Simulation summary

formula & space group & lab value & functional & ΔE$_{f}$ [eV per atom] \\
\hline
BaMn$_{3}$Ge$_{2}$ & P6$_{3}$/mmc & - & r²SCAN & -0.37 \\
HfFePt2 & P4/mmm & - & r²SCAN & -0.81 \\
YMg$_{3}$As$_{3}$ & R$\bar{3}$ & - & r²SCAN & -1.03 \\
Li$_{4}$CeNp$_{3}$S$_{8}$ & R$\bar{3}$m & - & r²SCAN & -1.94 \\
Na2UPuBr8 & P2/m & - & r²SCAN+U & -1.83 \\
InZr$_{2}$AsS$_{2}$ & P$\bar{3}$m1 & - & r²SCAN & -1.26 \\
Y3PtGa3Sn2 & P-62m & - & r²SCAN & -0.81 \\
orthorhombic SiP & - & formation enthalpy -0.325 eV/atom & optB88-vdW & -0.15 \\